DFT results

| crystal | symmetry | system | method | remark | result | experiment |
|---|---|---|---|---|---|---|
| FeAgAl2 intermetallic | Fm-3m | - | DFT-r2SCAN | - | mass density 6.38 g/cc; energy above the convex hull of competing phases 135 meV atom⁻¹; cohesion energy 3.74 eV per atom; DOS at E_F 0.29 per eV per atom | - |
| MoNbAl2 | P4/mmm | - | DFT-r2SCAN | - | mass density 6.335 g/cc; average nearest-neighbor distance 2.757 Å; cell parameter a 3.900 Å; c-axis length 4.185 Å; mean distance between the molybdenum site and the 12 closest atoms 2.826 Å | - |
| HfSbPS6 | P6_322 | - | r²SCAN+rVV10 | - | mass density 4.08 g/cc; energy above the convex hull of competing phases 218 meV atom⁻¹; cohesion energy 4.09 eV per atom; DOS at E_F 0.32 per eV per atom | - |
| B3C10N3 | Cm | - | DFT-r2SCAN | - | mass density 2.17 g/cc; energy above the convex hull of competing phases 47 meV atom⁻¹; cohesion energy 7.29 eV per atom | - |
| SrPtZn2Si | I4mm | - | DFT-r2SCAN | - | mass density 7.614 g/cc; average nearest-neighbor distance 2.612 Å; cell parameter a 4.307 Å; c-axis length 10.38 Å; mean distance between the zinc site and the 8 closest atoms 2.811 Å | - |
| amorphous lanthanum zirconium oxynitride (La0.6Zr0.4O1.457N0.162) | - | - | r²SCAN+rVV10 | a learned potential made the glass | ρ 5.99 g/cc | - |
| amorphous Se0.63S0.32Ge0.05 | - | - | r²SCAN+rVV10 | a learned potential made the glass | ρ 3.55 g/cc | - |
| Ge2Se3S | Cm | - | r²SCAN+rVV10 | elastically unstable | mass density 4.05 g/cc | - |
| C14 Zn2Mg | - | - | r²SCAN+rVV10 | - | mass density 5.42 g/cc; energy above the convex hull of competing phases -21 meV atom⁻¹; cohesion energy 1.88 eV per atom; DOS at E_F 0.21 per eV per atom | Zn2Mg (η', distorted Ni2In (B8_2) type, P21/m): density 4.34 g/cm³ (density from lattice constants, precipitate in Al-Zn-Mg alloy, electron diffraction) |
| BaSr2MoSe6 (barium strontium molybdenum selenide) | Pca2_1 | - | DFT-r2SCAN | - | mass density 5.00 g/cc; energy above the convex hull of competing phases 52 meV atom⁻¹; cohesion energy 4.25 eV per atom | - |
| VN | R-3m | - | DFT-r2SCAN | - | mass density 6.31 g/cc; energy above the convex hull of competing phases 31 meV atom⁻¹; cohesion energy 6.05 eV per atom; DOS at E_F 0.18 per eV per atom | VN (NaCl type, Fm-3m): cohesive energy 6.395 eV per atom; VN (cubic, Fm-3m): density 6.11 g/cm³ |
| SbAs | R3m | - | rev-vdW-DF2 | - | mass density 6.20 g/cc; DOS at E_F 0.10 per eV per atom | SbAs (allemontite, R-3m): density 6.15 g/cm³ |
| SrZn2PbTe4 (strontium zinc lead telluride) | P2/m | - | DFT-PBEsol | - | mass density 6.826 g/cc; average nearest-neighbor distance 2.916 Å; cell parameter a 7.309 Å; lattice parameter b 4.324 Å; c-axis length 7.580 Å; conventional-cell β 108.1 degrees | - |
| amorphous La0.53Si0.3Ta0.17O1.82 | - | - | r²SCAN+rVV10 | a learned potential made the glass | ρ 5.66 g/cc | - |
| NaAs (sodium arsenide) | Immm | - | DFT-r2SCAN | - | mass density 3.57 g/cc; energy above the convex hull of competing phases 176 meV atom⁻¹; cohesion energy 2.32 eV per atom; DOS at E_F 0.34 per eV per atom | - |
| fcc Fe | Fm-3m | -1% uniaxial strain along [110] | DFT-r2SCAN | - | mass density 7.563 g/cc; average nearest-neighbor distance 2.446 Å; longest center-to-vertex distance in the Fe coordination polyhedron 2.642 Å; mean ε_trans 1.243 % | unstrained Fe (γ, fcc, Fm-3m): density 7.65 g/cm³ (high-temperature phase) |